Simulation summary

monoclinic CoP2O6 (space group C2/c) by r2SCAN+U → distance to the next valence band of its spin 0.00 eV
K2CrWN4 (space group P1) by r²SCAN → distance to the next valence band of its spin 0.36 eV
Li7Ni5O12 (space group C2) by r2SCAN+U → distance to the next valence band of its spin 0.20 eV
tetragonal Ba5Bi3O (space group I4/mcm) by r2SCAN+rVV10 → distance to the next valence band of its spin 0.00 eV
orthorhombic Ac3WO7 (space group Cmcm) by r2SCAN+U → distance to the next valence band of its spin 1.88 eV
monoclinic RbTlNiBr4 (space group P21/m) by r2SCAN+U+rVV10 → distance to the next valence band of its spin 0.00 eV
rhombohedral RbZn2NpBr8 (space group R-3) by r2SCAN+rVV10 → distance to the next valence band of its spin 0.07 eV, distance to the valence top of the other spin 0.93 eV
rhombohedral Sr3Fe2O8 (space group R-3m) by r2SCAN+U → distance to the next valence band of its spin 0.90 eV
monoclinic AgAs2O6 (space group C2/m) by r²SCAN → distance to the next valence band of its spin 0.22 eV
trigonal MnSnWO6 (space group P-31c) by r2SCAN+U → distance to the next valence band of its spin 0.15 eV
cubic SrMnO3 by r2SCAN+U → distance to the next valence band of its spin 0.00 eV
tetragonal NaFeAs (space group P4/nmm) by r²SCAN → distance to the next valence band of its spin 0.65 eV
monoclinic Ra2BiAmO6 (space group C2/m) by r²SCAN → distance to the next valence band of its spin 0.25 eV
cubic Ra2YPuO6 (space group Fm-3m) by r²SCAN → distance to the next valence band of its spin 0.01 eV
monoclinic Tl3GdS3 (space group P21/m) by r2SCAN+rVV10 → distance to the next valence band of its spin 0.16 eV
monoclinic LiBaMnS3 (space group P21/m) by r²SCAN → distance to the next valence band of its spin 0.00 eV